tetragonal Sr₂PdAg₃Sn₄ (P-4m2, #115); r2SCAN; real relative permittivity (n² − k²) at 633 nm -8.5; imaginary relative permittivity (2nk) at 633 nm 7.8
cubic Mg₃Pt₂In (Fd-3m, #227); r2SCAN; real relative permittivity (n² − k²) at 633 nm -9.9; imaginary relative permittivity (2nk) at 633 nm 21
Y3Mg3Ag2Ga (P-62m); r2SCAN; real relative permittivity (n² − k²) at 633 nm -7.3; imaginary relative permittivity (2nk) at 633 nm 20
orthorhombic HfZr₅In₆ (Immm, #71); r2SCAN; real relative permittivity (n² − k²) at 633 nm 3.2; imaginary relative permittivity (2nk) at 633 nm 17